Simulation summary

[DFT-r2SCAN] TiY2Si2 (P4/mbm): magnetic moment = 0.00 μB per formula unit
[optPBE-vdW] CuPt2Co3 (C2/m) (remark: another spin order may be lower): net moment per formula unit = 5.70 μB
[DFT-PBEsol] Mo4AlSe8 (F-43m): net moment per formula unit = 0.82 μB
[r²SCAN+rVV10] La3C4N8Br (P2_1/m): total magnetization per formula unit = 0.00 μB